r²SCAN predicts that PdKRbC$_2$ in P3m1 has a formation energy of -0.05 eV atom⁻¹. r²SCAN predicts that strontium niobium oxynitride in I4cm has a formation energy of -2.54 eV atom⁻¹. r²SCAN+U gives VCsF$_3$ in P6$_3$/mmc a formation energy of -3.04 eV atom⁻¹. r²SCAN+U+rVV10 gives cubic cesium manganese fluoride in Pm$\bar{3}$m a formation energy of -3.05 eV atom⁻¹. r²SCAN gives ZrTaC2 in P-6m2 a formation energy of -0.76 eV atom⁻¹. r²SCAN+rVV10 gives BeNi$_2$NaAs in P4/nmm a formation energy of -0.39 eV atom⁻¹. r²SCAN+rVV10 predicts that VAg$_3$S$_4$ in P4$_2$/n has a formation energy of -0.40 eV atom⁻¹. r²SCAN gives BiNi3Se6 in R-3 a formation energy of -0.27 eV atom⁻¹. r²SCAN gives Ga$_5$Li$_3$Si$_2$ in P$\bar{4}$m2 a formation energy of -0.15 eV atom⁻¹. SCAN gives ordered CaTe$_{0.75}$S$_{0.25}$ in Pm$\bar{3}$m a formation energy of -1.91 eV atom⁻¹. PW91 predicts that NbAlC$_2$ in R$\bar{3}$m has a formation energy of -0.13 eV atom⁻¹. r²SCAN predicts that W2MoSe6 in P-62m has a formation energy of -0.65 eV atom⁻¹.